First-principles data

1. HfGe (space group Cmcm), element: Ge: PBEsol, harmonic, at constant volume harmonic lattice specific heat at 298 K computed with the PBEsol functional 47.2 J/(mol K)
2. TiPd3Zn2H (space group P4/mmm): PBEsol, harmonic, at constant volume harmonic lattice specific heat at 298 K computed with the PBEsol functional 148.4 J/(mol K)
3. Cs8Hf4AsF21 (space group P3m1): PBEsol, harmonic, at constant volume harmonic lattice specific heat at 298 K computed with the PBEsol functional 765 J/(mol K)
4. La2YAl (space group Cmcm): PBEsol, harmonic, at constant volume harmonic lattice specific heat at 298 K computed with the PBEsol functional 96.8 J/(mol K)
5. Li2Ni2CoO5 (space group C2/m): PBEsol, harmonic, at constant volume harmonic lattice specific heat at 298 K computed with the PBEsol functional 196 J/(mol K)
6. NiAs-type BaO: PBEsol, harmonic, at constant volume harmonic lattice specific heat at 298 K computed with the PBEsol functional 46.4 J/(mol K); vs lab value: BaO (Fm-3m): heat capacity 45.31 J/(mol K) (298 K)
7. Li2Zr(CN2)3 (space group R-3c): PBEsol, harmonic, at constant volume harmonic lattice specific heat at 298 K computed with the PBEsol functional 203 J/(mol K)
8. Cu4VSCl6 (space group F-43m): PBEsol, harmonic, at constant volume harmonic lattice specific heat at 298 K computed with the PBEsol functional 278 J/(mol K)
9. HfAuAl (space group P63mc): PBEsol, harmonic, at constant volume harmonic lattice specific heat at 298 K computed with the PBEsol functional 69.9 J/(mol K)
10. LuCuSn (space group P63mc): PBEsol, harmonic, at constant volume harmonic lattice specific heat at 298 K computed with the PBEsol functional 72.3 J/(mol K)
11. Ba2SrTeO6 (space group R-3): PBEsol, harmonic, at constant volume harmonic lattice specific heat at 298 K computed with the PBEsol functional 205 J/(mol K)
12. Tl3SbSe3 (space group R3m): PBEsol, harmonic, at constant volume harmonic lattice specific heat at 298 K computed with the PBEsol functional 171.5 J/(mol K)
13. CsPaSe3 (space group P63/mmc), element: Cs: PBEsol, harmonic, at constant volume harmonic lattice specific heat at 298 K computed with the PBEsol functional 121.5 J/(mol K)
14. TiAuGa (space group F-43m), element: Au: PBEsol, harmonic, at constant volume harmonic lattice specific heat at 298 K computed with the PBEsol functional 70.2 J/(mol K)
15. TlPaO4 (space group R-3m): PBEsol, harmonic, at constant volume harmonic lattice specific heat at 298 K computed with the PBEsol functional 124.8 J/(mol K)
16. NaLuO2 (space group R-3m), element: Na: PBEsol, harmonic, at constant volume harmonic lattice specific heat at 298 K computed with the PBEsol functional 84.4 J/(mol K)
17. HoN (space group Fm-3m): PBEsol, harmonic, at constant volume harmonic lattice specific heat at 298 K computed with the PBEsol functional 42.0 J/(mol K)
18. Ba2PdZrO6 (space group Fm-3m): PBEsol, harmonic, at constant volume harmonic lattice specific heat at 298 K computed with the PBEsol functional 203 J/(mol K)
19. Ca2Mg2Hg (space group I4/mmm): PBEsol, harmonic, at constant volume harmonic lattice specific heat at 298 K computed with the PBEsol functional 120.0 J/(mol K)
20. CaMnO2 (space group R-3m): PBEsol, harmonic harmonic lattice specific heat at 298 K computed with the PBEsol functional 86.0 J/(mol K)
21. GeP3 (space group R-3m): PBEsol, harmonic, at constant volume harmonic lattice specific heat at 298 K computed with the PBEsol functional 88.0 J/(mol K)
22. YSnGe (space group Cmcm), element: Sn: PBEsol, harmonic, at constant volume harmonic lattice specific heat at 298 K computed with the PBEsol functional 72.3 J/(mol K)
23. BiGaO3 (space group Cm): PBEsol, harmonic, at constant volume harmonic lattice specific heat at 298 K computed with the PBEsol functional 100.5 J/(mol K)
24. PtAu2 (space group I4/mmm), element: Au: PBEsol, harmonic, at constant volume harmonic lattice specific heat at 298 K computed with the PBEsol functional 73.2 J/(mol K)
25. Li7B2 (space group P-6m2): PBEsol, harmonic, at constant volume harmonic lattice specific heat at 298 K computed with the PBEsol functional 177.3 J/(mol K)
26. Ca2GaAlSi2 (space group Imm2): PBEsol, harmonic, at constant volume harmonic lattice specific heat at 298 K computed with the PBEsol functional 136.2 J/(mol K)
27. LiCoNbSe4 (space group R3m): PBEsol, harmonic, at constant volume harmonic lattice specific heat at 298 K computed with the PBEsol functional 162.4 J/(mol K)
28. TaCO4 (space group Cmmm): PBEsol, harmonic, at constant volume harmonic lattice specific heat at 298 K computed with the PBEsol functional 99.6 J/(mol K)
29. NaDyPb2 (space group P4/mmm): PBEsol, harmonic, at constant volume harmonic lattice specific heat at 298 K computed with the PBEsol functional 98.4 J/(mol K)
30. Rh2Pt (space group Pnma), element: Pt: PBEsol, harmonic, at constant volume harmonic lattice specific heat at 298 K computed with the PBEsol functional 70.8 J/(mol K)
31. InVO4 (space group Cmcm): PBEsol, harmonic, at constant volume harmonic lattice specific heat at 298 K computed with the PBEsol functional 111.0 J/(mol K)
32. ZrGeSb (space group P4/nmm), element: Sb: PBEsol, harmonic, at constant volume harmonic lattice specific heat at 298 K computed with the PBEsol functional 71.1 J/(mol K)